GaIr$_{4}$Ta$_{3}$ (space group P2/m, #10) by r²SCAN -> unit cell volume 247.4 Å³, number of atoms in the cell 16